Calculated properties

- Ge₂Se₃Sn₂Te [Cm]: MACE-MPA-0 (machine-learned potential) volume of the conventional unit cell 436.8 Å³, number of formula units Z 2
- AuCaLi [Cm]: DFT (r2SCAN) volume of the conventional unit cell 262.9 Å³, number of formula units Z 4